First-principles data

compound; space group; system; theory; remark; computed lowest direct band-gap energy E_dir [eV]; lab value
SrCaTe4; P4/nbm; +0.8% uniaxial strain along [110]; HSEsol; -; 1.689; -
Lu3O4Br; P4/mmm, no. 123; -; HSE06 hybrid DFT; -; 2.979; -
LaSc3O6; R-3; on the lattice of YSc3O6; PBEsol0+SOC; -; 6.554; -
MgHgTe2; Pmn21; (100) surface, 11.5 Å film; HSE06 hybrid DFT; -; 2.006; -
ZnCaSbH; R-3m, no. 166; -; WC; -; 1.463; -
CuAgB2S2Se2; C2; -1.6% biaxial strain in the (010) plane; HISS; -; 3.309; -
Li8SnSiO8; Amm2; -; evGW0@PBEsol; -; 6.458; -
SrMgBiH; P4/nmm; -; r2SCAN meta-GGA; -; 1.369; -
Au2SiSe3; Cmc21; -; HSE06 hybrid DFT; doubtful: it relaxed to a cell whose proportions differ from the given one's by over 8%; 2.626; -
BeS; P42/mnm; +1% uniaxial strain along [001], other dimensions held; HSE06 hybrid DFT; -; 5.016; -
CdTeMoO6; P21212, no. 18; keeping the CoTeMoO6 lattice; GW (G0W0@r2SCAN); -; 4.564; unstrained CdTeMoO6 (tetragonal, P-421m): band gap = 3.59 eV
Ta2SrBa3O9; P-3m1, no. 164; biaxially strained by +2% in the (0001) plane, cell otherwise fixed; HSE06 hybrid DFT; -; 4.866; -